Task: estimate the PET-OMAD-S (machine-learned potential) result for GaInP2 (space group P-4m2).
Answer: energy of formation -0.28 eV per atom

Task: estimate the r²SCAN+rVV10 result for CoLi2O2 (space group I-4m2, #119).
Answer: energy of formation -1.50 eV per atom

Task: estimate the DFT-r2SCAN result for VScO4 (space group P-43m, #215).
Answer: energy of formation -2.96 eV per atom

Task: estimate the r²SCAN+rVV10 result for Bi4Sm (space group P4/nbm, #125).
Answer: energy of formation -0.18 eV per atom

Q: What does DFT-r2SCAN give for Pb2InYb2 (space group P4/mbm, #127)?
A: The energy of formation is -0.50 eV per atom.

Task: estimate the DFT-r2SCAN result for YLaSe3 (space group Pnma, #62).
Answer: energy of formation -2.28 eV per atom

Task: estimate the DFT-r2SCAN result for Pt2Zr3 (space group P42/mnm, #136).
Answer: energy of formation -0.93 eV per atom

Task: estimate the r²SCAN+rVV10 result for GaLiBr3 (space group P21/m, #11).
Answer: energy of formation -1.23 eV per atom

Task: estimate the HSEsol result for AuKS2 (space group P2/c, #13).
Answer: energy of formation -0.53 eV per atom

Task: estimate the r²SCAN+rVV10 result for BePt2Na4 (space group I4/mmm, #139).
Answer: energy of formation -0.14 eV per atom

Task: estimate the r²SCANh result for PdCu2Cs4S6 (space group C2/m, #12).
Answer: energy of formation -0.88 eV per atom

Q: What does DFT-r2SCAN give for OsMg3H8 (space group C2, #5)?
A: The energy of formation is -0.32 eV per atom.

Task: estimate the r²SCAN+rVV10 result for MnBaS2 (space group P4/nmm, #129).
Answer: energy of formation -1.79 eV per atom

Task: estimate the DFT-PBE result for NaIn2Pb (space group P4/mmm).
Answer: energy of formation -0.10 eV per atom

Task: estimate the DFT-PBE result for TiNbCP (space group P4/mmm).
Answer: energy of formation -0.58 eV per atom

Task: estimate the r²SCAN+rVV10 result for Ba2La2Bi3 (space group R-3m).
Answer: energy of formation -1.08 eV per atom

Task: estimate the PBE+U result for Mn5SrO6 (space group P31m, #157).
Answer: energy of formation -2.16 eV per atom

Task: estimate the r²SCAN+rVV10 result for Bi2Mg4RbTe (space group P4/mmm, #123).
Answer: energy of formation -0.45 eV per atom

Task: estimate the optB86b-vdW result for Li2Au2P2S6 (space group C2/m).
Answer: energy of formation -0.53 eV per atom

Task: estimate the DFT-r2SCAN result for Bi7Sr2Na (space group Cmmm, #65).
Answer: energy of formation -0.44 eV per atom

Q: What does DFT-r2SCAN give for As2P2S4 (space group C2/c, #15)?
A: The energy of formation is -0.17 eV per atom.

Task: estimate the r²SCANh result for CdLa3NaO6 (space group R-3c, #167).
Answer: energy of formation -2.93 eV per atom

Task: estimate the r²SCAN+rVV10 result for CoSr2NCl2 (space group Immm, #71).
Answer: energy of formation -1.70 eV per atom

Q: What does DFT-PBE give for L10 GaTi?
A: The energy of formation is -0.47 eV per atom.